Simulation summary

Compound & Symmetry & Theory & Result \\
\hline
SnSeS & P3m1 & r2SCAN+D3(BJ) & volume of the unit cell 295.2 Å³; number of atoms in the cell 12 \\
FeNb4Ta & C2/m & DFT-PBEsol & volume of the unit cell (Z = 2) 195.7 Å³ \\